DFT results

tetragonal LaCo2B2N (space group I4/mmm, tetragonal) | DFT (r2SCAN) | real part ε1 of the complex permittivity for 633 nm light 2.6 | absorptive part ε2 of the complex permittivity for 633 nm light 21
tetragonal Ta4AlB (space group P4/mcc, tetragonal) | DFT (r2SCAN) | real part ε1 of the complex permittivity for 633 nm light 7.6 | absorptive part ε2 of the complex permittivity for 633 nm light 27
tetragonal TaPt3Al2 (space group P4/mmm, tetragonal) | DFT (r2SCAN) | real part ε1 of the complex permittivity for 633 nm light -3.1 | absorptive part ε2 of the complex permittivity for 633 nm light 14
rhombohedral ScHfZr2 (space group R3m, rhombohedral) | DFT (r2SCAN) | real part ε1 of the complex permittivity for 633 nm light -3.2 | absorptive part ε2 of the complex permittivity for 633 nm light 20
Sc2HfAg (space group P4/mmm) | DFT (r2SCAN) | real part ε1 of the complex permittivity for 633 nm light -7.2 | absorptive part ε2 of the complex permittivity for 633 nm light 18
hexagonal RhAuZn (space group P6_3/mmc, hexagonal) | DFT (r2SCAN) | real part ε1 of the complex permittivity for 633 nm light -9.2 | absorptive part ε2 of the complex permittivity for 633 nm light 20
cubic ScMgPtAu (space group F-43m, cubic) | DFT (r2SCAN) | real part ε1 of the complex permittivity for 633 nm light -8.0 | absorptive part ε2 of the complex permittivity for 633 nm light 4.5
trigonal RuRh2Ga3 (space group P-3m1, trigonal) | DFT (r2SCAN) | real part ε1 of the complex permittivity for 633 nm light 4.6 | absorptive part ε2 of the complex permittivity for 633 nm light 16
hexagonal Zr5Bi3P (space group P6_3/mcm, hexagonal) | DFT (r2SCAN) | real part ε1 of the complex permittivity for 633 nm light 0.62 | absorptive part ε2 of the complex permittivity for 633 nm light 22
orthorhombic RbPt3 (space group Pmmn, orthorhombic) | DFT (r2SCAN) | real part ε1 of the complex permittivity for 633 nm light -9.5 | absorptive part ε2 of the complex permittivity for 633 nm light 9.7
TaNi2Zn (space group Fm-3m) | DFT (r2SCAN) | real part ε1 of the complex permittivity for 633 nm light 16 | absorptive part ε2 of the complex permittivity for 633 nm light 18
tetragonal Zr4FePt (space group I422, tetragonal) | DFT (r2SCAN) | real part ε1 of the complex permittivity for 633 nm light -6.5 | absorptive part ε2 of the complex permittivity for 633 nm light 22
orthorhombic ZrFeZn (space group Imma, orthorhombic) | DFT (r2SCAN) | real part ε1 of the complex permittivity for 633 nm light -0.75 | absorptive part ε2 of the complex permittivity for 633 nm light 20
monoclinic Sr3Ag2Ga4 (space group C2/m, monoclinic) | DFT (r2SCAN) | real part ε1 of the complex permittivity for 633 nm light -10 | absorptive part ε2 of the complex permittivity for 633 nm light 13
VMoNi6 (space group Pmm2) | DFT (r2SCAN) | real part ε1 of the complex permittivity for 633 nm light 4.9 | absorptive part ε2 of the complex permittivity for 633 nm light 49
tetragonal La2Ni3CuSb4 (space group P-4m2, tetragonal) | DFT (r2SCAN) | real part ε1 of the complex permittivity for 633 nm light 2.3 | absorptive part ε2 of the complex permittivity for 633 nm light 19
tetragonal Ag2ZnSn (space group P4/mmm, tetragonal) | DFT (r2SCAN) | real part ε1 of the complex permittivity for 633 nm light -23 | absorptive part ε2 of the complex permittivity for 633 nm light 17
orthorhombic ordered Hf0.5Ti0.5Si (space group Pmc2_1, orthorhombic) | DFT (r2SCAN) | real part ε1 of the complex permittivity for 633 nm light 1.4 | absorptive part ε2 of the complex permittivity for 633 nm light 18
tetragonal Ba2SrCaCu (space group P4/mmm, tetragonal) | DFT (r2SCAN) | real part ε1 of the complex permittivity for 633 nm light -7.4 | absorptive part ε2 of the complex permittivity for 633 nm light 5.9
SrLaNi2 (space group Amm2) | DFT (r2SCAN) | real part ε1 of the complex permittivity for 633 nm light 0.05 | absorptive part ε2 of the complex permittivity for 633 nm light 17
hexagonal TbNb6Sn6 (space group P6/mmm, hexagonal) | DFT (r2SCAN) | real part ε1 of the complex permittivity for 633 nm light 2.0 | absorptive part ε2 of the complex permittivity for 633 nm light 20
orthorhombic Ba4Au3Ga (space group Pmm2, orthorhombic) | DFT (r2SCAN) | real part ε1 of the complex permittivity for 633 nm light -4.5 | absorptive part ε2 of the complex permittivity for 633 nm light 9.0
orthorhombic Ba3Ag2Zn2 (space group Immm, orthorhombic) | DFT (r2SCAN) | real part ε1 of the complex permittivity for 633 nm light -9.6 | absorptive part ε2 of the complex permittivity for 633 nm light 10
trigonal AuSbTeO6 (space group P-31c, trigonal) | DFT (r2SCAN) | real part ε1 of the complex permittivity for 633 nm light 4.1 | absorptive part ε2 of the complex permittivity for 633 nm light 1.8
orthorhombic Sc2RhPtIn4 (space group Amm2, orthorhombic) | DFT (r2SCAN) | real part ε1 of the complex permittivity for 633 nm light -0.41 | absorptive part ε2 of the complex permittivity for 633 nm light 18
tetragonal Ba2Sr4Bi3O2 (space group I4/mmm, tetragonal) | r2SCAN+rVV10 | real part ε1 of the complex permittivity for 633 nm light 6.5 | absorptive part ε2 of the complex permittivity for 633 nm light 0.51
tetragonal Ru2PtGa4 (space group I4/mmm, tetragonal) | DFT (r2SCAN) | real part ε1 of the complex permittivity for 633 nm light -2.8 | absorptive part ε2 of the complex permittivity for 633 nm light 14
hexagonal La3Ir2In3 (space group P-62m, hexagonal) | DFT (r2SCAN) | real part ε1 of the complex permittivity for 633 nm light -6.0 | absorptive part ε2 of the complex permittivity for 633 nm light 22
hexagonal Y3Ni2PdIn3 (space group P-62m, hexagonal) | DFT (r2SCAN) | real part ε1 of the complex permittivity for 633 nm light 2.8 | absorptive part ε2 of the complex permittivity for 633 nm light 17
BiPtAlO6 (space group P-31c) | DFT (r2SCAN) | real part ε1 of the complex permittivity for 633 nm light 3.1 | absorptive part ε2 of the complex permittivity for 633 nm light 3.5
monoclinic Pd2Pt3Al2 (space group C2/m, monoclinic) | DFT (r2SCAN) | real part ε1 of the complex permittivity for 633 nm light -5.2 | absorptive part ε2 of the complex permittivity for 633 nm light 21
orthorhombic Sr3Au2Ga3 (space group Cmcm, orthorhombic) | DFT (r2SCAN) | real part ε1 of the complex permittivity for 633 nm light -7.5 | absorptive part ε2 of the complex permittivity for 633 nm light 12